Calculated properties

We ran r2SCAN with HSE06 band edges on an O self-interstitial in silver gold oxide (AgAuO₂) (space group P2₁/c, No. 14) (equilibrated with the crystal's decomposition phases) (remark: further charges may be stable) and found that its formation energy (charge 0, Fermi level at VBM) is 1.79 eV, its formation energy (charge -1, Fermi level at VBM) is 3.63 eV and its formation energy (charge -2, Fermi level at VBM) is 5.84 eV.
When a Ti self-interstitial in rubidium titanium bromide (RbTi₂Br₉) (space group P2/c, No. 13) (equilibrated with the crystal's decomposition phases) is calculated with r2SCAN+rVV10 with HSE06 band edges (remark: further charges may be stable), the formation energy (charge +4, Fermi level at VBM) is -3.09 eV, the formation energy (charge +3, Fermi level at VBM) is -3.24 eV, the formation energy (charge +2, Fermi level at VBM) is -2.32 eV, the formation energy (charge +1, Fermi level at VBM) is -0.85 eV and the formation energy (charge 0, Fermi level at VBM) is 1.03 eV.
We ran r2SCAN with HSE06 band edges on Al on Zn's site in BaZn3Sn4O12 (space group Im-3) (in the growth that favours it most) (remark: further charges may be stable) and found that its formation energy (charge +1, Fermi level at VBM) is -1.68 eV and its formation energy (charge 0, Fermi level at VBM) is 1.27 eV.
We ran r2SCAN+rVV10 with HSE06 band edges on Cl incorporated on the S sublattice in barium titanium sulfide (Ba₃TiS₅) (space group I4/mcm, No. 140) (4c position, (x, y, z) = (0, 0, 0), growth chemical potentials minimizing the defect's E_form) and found that its formation energy (charge +1, Fermi level at VBM) is -1.73 eV and its formation energy (charge 0, Fermi level at VBM) is 0.38 eV.
When Se incorporated on the S sublattice in arsenopyrite-type RuSbS (growth conditions most conducive to defect formation) is calculated with r2SCAN with HSE06 band edges, the formation energy (charge 0, Fermi level at VBM) is 0.12 eV, the formation energy (charge -1, Fermi level at VBM) is 1.79 eV and the formation energy (charge -2, Fermi level at VBM) is 3.29 eV.
When a Ga antisite on the S site in hexagonal Ga₂S₃ (under growth conditions most conducive to the defect, on the 6a site at (0.0, 0.35, 0.87)) is calculated with r2SCAN with HSE06 band edges (remark: further charges may be stable), the formation energy (charge +3, Fermi level at VBM) is -0.90 eV, the formation energy (charge +2, Fermi level at VBM) is 0.03 eV, the formation energy (charge +1, Fermi level at VBM) is 1.12 eV, the formation energy (charge 0, Fermi level at VBM) is 2.76 eV, the formation energy (charge -1, Fermi level at VBM) is 4.06 eV and the formation energy (charge -2, Fermi level at VBM) is 7.04 eV.
When S incorporated on the F sublattice in rhombohedral LaOF (growth conditions most conducive to defect formation) is calculated with r2SCAN with HSE06 band edges (remark: further charges may be stable), the formation energy (charge +3, Fermi level at VBM) is -2.15 eV and the formation energy (charge 0, Fermi level at VBM) is 3.15 eV.
We ran r2SCAN with HSE06 band edges on a Sr antisite on the Ba site in barium strontium tungsten oxide (Ba₂SrWO₆) (space group R3̄, No. 148) (growth conditions most conducive to defect formation) and found that its formation energy (charge +2, Fermi level at VBM) is -1.77 eV, its formation energy (charge +1, Fermi level at VBM) is -0.70 eV and its formation energy (charge 0, Fermi level at VBM) is 0.11 eV.
When a Tb vacancy in barium terbium sulfide (BaTb₂S₄) (space group Pnma, No. 62) (4c position, (x, y, z) = (0.07, 0.25, 0.39), growth chemical potentials minimizing the defect's E_form) is calculated with r2SCAN+rVV10 with HSE06 band edges (remark: further charges may be stable), the formation energy (charge -3, Fermi level at VBM) is 6.50 eV.
We ran r2SCAN with HSE06 band edges on O on N's site in GaAl7N8 (space group Cm) (site 4b at 0.15 0.25 0.17, in the growth that favours it most) and found that its formation energy (charge +1, Fermi level at VBM) is -2.11 eV, its formation energy (charge -1, Fermi level at VBM) is 7.10 eV and its formation energy (charge -2, Fermi level at VBM) is 13.04 eV.
We ran r2SCAN with HSE06 band edges on an Y antisite on the Ca site in calcium yttrium oxide (CaY₂O₄) (space group Cmcm, No. 63) (growth conditions most conducive to defect formation) (remark: further charges may be stable) and found that its formation energy (charge +1, Fermi level at VBM) is -4.54 eV and its formation energy (charge 0, Fermi level at VBM) is 0.16 eV.
When La incorporated on the Ca sublattice in Sr₂CaBN₃ (space group P4/mmm, No. 123) (growth conditions most conducive to defect formation) is calculated with r2SCAN with HSE06 band edges, the formation energy (charge +1, Fermi level at VBM) is -1.18 eV and the formation energy (charge 0, Fermi level at VBM) is 0.52 eV.